First-principles data

r2SCAN + SOC run on CrNi₃Pt (C2/m, #12) finished: orbital moments (spins along [−0.05 0 1], Cr) = 0.039 μB, orbital moments (spins along [−0.05 0 1], Pt) = 0.028 μB, orbital moments (spins along b, Cr) = 0.011 μB, orbital moments (spins along b, Pt) = 0.041 μB
r2SCAN + SOC run on Li2VBr4 (Cmmm) finished: orbital moments (spins along b, V) = -0.007 μB, orbital moments (spins along a, V) = -0.006 μB